Compound; Symmetry; System; Functional; Result
KCsSiSeS2; C2/m; at 300 K; r2SCAN+rVV10; "κ_L,a 0.66 W/m·K; lattice contribution to the b-axis thermal conductivity 0.80 W/m·K; c-axis lattice thermal conductivity 0.69 W/m·K"
MgAs2O4; P42/mbc; at 600 K; r²SCAN; "phonon thermal conductivity 3.4 W/m·K; k_L (no isotope scattering) 3.5 W/m·K; lattice thermal conductivity at a crystallite size of 100 nm 2.8 W/m·K; lattice thermal diffusivity 1.3 mm²/s; isochoric heat capacity per unit volume 2.73 MJ/(m³ K); anharmonic linewidth/frequency (heat-capacity-weighted, %) 3.8"
Zn4O3S; I-42m; at 300 K; r²SCAN; "κ_L,a 24 W/m·K; lattice contribution to the b-axis thermal conductivity 24 W/m·K; c-axis lattice thermal conductivity 21 W/m·K"
half-Heusler SnPtTh; -; at 600 K; r²SCAN; "phonon thermal conductivity 1.9 W/m·K; k_L (no isotope scattering) 2.0 W/m·K; lattice thermal conductivity at a crystallite size of 100 nm 1.5 W/m·K; lattice thermal diffusivity 1.2 mm²/s; isochoric heat capacity per unit volume 1.57 MJ/(m³ K); anharmonic linewidth/frequency (heat-capacity-weighted, %) 2.8"
SrFe2Se4O12; P2/m; at 600 K; r2SCAN+U; "κ_L,a 1.5 W/m·K; lattice contribution to the b-axis thermal conductivity 2.3 W/m·K; c-axis lattice thermal conductivity 1.6 W/m·K"
Ca2P2S6; P21/c; at 600 K; r²SCAN; "phonon thermal conductivity 0.77 W/m·K; k_L (no isotope scattering) 0.77 W/m·K; lattice thermal conductivity at a crystallite size of 100 nm 0.70 W/m·K; lattice thermal diffusivity 0.43 mm²/s; isochoric heat capacity per unit volume 1.79 MJ/(m³ K); anharmonic linewidth/frequency (heat-capacity-weighted, %) 6.2"
ScVO4; Cmcm; at 300 K; r²SCAN; "κ_L,a 13 W/m·K; lattice contribution to the b-axis thermal conductivity 7.3 W/m·K; c-axis lattice thermal conductivity 11 W/m·K"
Ga2GeO4F2; Pnma; at 300 K; r²SCAN; "κ_L,a 13 W/m·K; lattice contribution to the b-axis thermal conductivity 12 W/m·K; c-axis lattice thermal conductivity 12 W/m·K"